Calculated properties

orthorhombic Mg2AlTaN4 in #31 by r²SCAN → rms displacement along one axis at 0 K (Mg) 0.049 Å, rms displacement along one axis at 0 K (Al) 0.043 Å, rms displacement along one axis at 0 K (Ta) 0.027 Å, rms displacement along one axis at 0 K (N) 0.051 Å
monoclinic Mg(BF4)2 in #12 by r2SCAN+rVV10 → rms displacement along one axis at 0 K (Mg) 0.053 Å, rms displacement along one axis at 0 K (B) 0.056 Å, rms displacement along one axis at 0 K (F) 0.069 Å
cubic La3In2Ga3O12 in #230 by r²SCAN → rms displacement along one axis at 0 K (La) 0.032 Å, rms displacement along one axis at 0 K (In) 0.032 Å, rms displacement along one axis at 0 K (Ga) 0.036 Å, rms displacement along one axis at 0 K (O) 0.055 Å
cubic CsSn in #218 by r²SCAN → rms displacement along one axis at 0 K (Cs) 0.056 Å, rms displacement along one axis at 0 K (Sn) 0.050 Å